Calculated properties

crystal, space group, functional, result
spinel ZnSc2Se4, -, r2SCAN+rVV10, unit-cell volume (Z = 8) 1315 Å³
Ac1 F11 Zr2, "Ibam, No. 72", DFT-r2SCAN, cell volume 924.0 Å³; number of atoms in the cell 56
Ag1 Ti2, "I4/mmm, No. 139", RPBE, unit cell volume 107.5 Å³; number of atoms in the cell 6
C8 Si5 Zr3, "P-4, No. 81", PET-OMAD-S (machine-learned potential), unit cell volume 197.6 Å³; number of formula units Z 1
Sb2 Zn1, "Pa-3, No. 205", DFT (LDA), cell volume V 281.1 Å³; number of formula units Z 4
Eu1 Ga1 Ni2, "P6_3/mmc, No. 194", HISS, unit-cell volume (Z = 2) 149.7 Å³; volume per atom 18.72 Å³
Cu1 Mo2 Nb1 Ru2, "P4mm, No. 99", DFT-r2SCAN, cell volume 88.10 Å³; number of formula units Z 1
C1 Ga1 Ta1 Ti1, "P-3m1, No. 164", DFT-r2SCAN, volume of the unit cell (Z = 2) 111.2 Å³; volume per atom 13.89 Å³